With r²SCAN+U, we obtain for K<sub>8</sub>Ba<sub>7</sub>Cu<sub>8</sub>O<sub>15</sub> (space group Pm) a unit cell volume (38 atoms) of 746.3 Å³.
Calculations on YNiB<sub>2</sub> (space group Pnma) with DFT (r2SCAN) yield a unit cell volume (16 atoms) of 187.2 Å³.
Calculations on β-lead(II) oxide (space group Pbcm) with r²SCAN+D3(BJ) yield a unit cell volume of 155.0 Å³ and a number of formula units Z of 4.
Calculations on Ni<sub>2</sub>MoO<sub>5</sub> (space group I4<sub>1</sub>/amd) with DFT (r2SCAN) yield a unit cell volume of 399.0 Å³, a number of atoms in the cell of 32 and a volume per atom of 12.47 Å³.
Calculations on AlSBr (space group P3m1) with PET-OMat-S+D3(BJ) (machine-learned potential) yield a unit cell volume (Z = 1) of 65.25 Å³ and a volume per atom of 21.75 Å³.
With DFT (PBEsol), we obtain for hexagonal perovskite rubidium nickel chloride a unit cell volume (Z = 2) of 237.9 Å³ and a volume per atom of 23.79 Å³.
With DFT (r2SCAN), we obtain for Ga<sub>2</sub>In<sub>2</sub>AsSb<sub>3</sub> (space group Cm) a unit cell volume of 485.5 Å³, a number of formula units Z of 2 and a volume per atom of 30.34 Å³.
With DFT (r2SCAN), we obtain for Ba<sub>2</sub>Mg<sub>14</sub>Pt<sub>8</sub>Cu<sub>21</sub> (space group R-3m) a unit cell volume (hexagonal axes) of 2192 Å³ and a number of formula units Z of 3.